DFT (r2SCAN) run on ZrFeAl3 in No. 62 finished: bulk modulus = 109 GPa
hybrid DFT (HSE06) run on MoTe3 in No. 14 finished: calculated band gap = 0.48 eV